Task: estimate the r²SCAN result for trigonal Rh₂Se₃ (P3̄1c).
Answer: field gradient Vzz (Se) 10.8 ×10²¹ V/m² and field gradient's asymmetry (Se) 0.05

Task: estimate the r²SCAN result for Cs2SrP2O7 (C2/c).
Answer: field gradient Vzz (Cs) -7.27 ×10²¹ V/m², field gradient's asymmetry (Cs) 0.73, quadrupole coupling size (Cs) 0.603 MHz, highest NQR line (Cs) 0.122 MHz, field gradient Vzz (Sr) 4.40 ×10²¹ V/m² and field gradient's asymmetry (Sr) 0.36

Q: What does r2SCAN+rVV10 give for orthorhombic PaLiNaTe₃ (Cmcm)?
A: The field gradient Vzz (Na) is 0.28 ×10²¹ V/m², the field gradient's asymmetry (Na) is 0.79, the quadrupole coupling size (Na) is 0.715 MHz, the highest NQR line (Na) is 0.393 MHz, the field gradient Vzz (Li) is -0.022 ×10²¹ V/m² and the field gradient's asymmetry (Li) is 0.36.

Task: estimate the r2SCAN+rVV10 result for monoclinic Bi₄Sc₂Sr₃ (C2/m).
Answer: field gradient Vzz (Sc) -2.23 ×10²¹ V/m², field gradient's asymmetry (Sc) 0.26, quadrupole coupling size (Sc) 11.8 MHz and highest NQR line (Sc) 2.52 MHz

Task: estimate the r²SCAN result for YSc4Si4 (P212121).
Answer: field gradient Vzz (Y) 4.32 ×10²¹ V/m² and field gradient's asymmetry (Y) 0.21

Q: What does r²SCAN give for tetragonal BePdLaN (P4/nmm)?
A: The field gradient Vzz (La) is -5.60 ×10²¹ V/m², the field gradient's asymmetry (La) is 0.00, the quadrupole coupling size (La) is 27.9 MHz, the highest NQR line (La) is 5.98 MHz, the field gradient Vzz (Be) is -0.86 ×10²¹ V/m² and the field gradient's asymmetry (Be) is 0.00.

Q: What does r²SCAN give for MnPd3In (C2/c)?
A: The field gradient Vzz (Mn) is -1.35 ×10²¹ V/m², the field gradient's asymmetry (Mn) is 0.70, the quadrupole coupling size (Mn) is 10.8 MHz, the highest NQR line (Mn) is 3.01 MHz, the field gradient Vzz (In) is -3.64 ×10²¹ V/m² and the field gradient's asymmetry (In) is 0.23.

Task: estimate the r2SCAN+rVV10 result for Rb2Ni3Te4 (Fmmm).
Answer: field gradient Vzz (Rb) 3.17 ×10²¹ V/m², field gradient's asymmetry (Rb) 0.53, quadrupole coupling size (Rb) 10.2 MHz, highest NQR line (Rb) 5.35 MHz, field gradient Vzz (Te) -3.83 ×10²¹ V/m² and field gradient's asymmetry (Te) 0.38